Computed values

| formula | space group | method | SOC-induced valence-band spin splitting [meV] | linear spin-splitting coefficient for holes [eV Å] | spin splitting of the conduction band [meV] | spin-splitting parameter α of the conduction band [eV Å] |
|---|---|---|---|---|---|---|
| ScTlI₄ | C2/m | r²SCAN + spin-orbit coupling | 0.00 | 0.00 | 0.00 | 0.00 |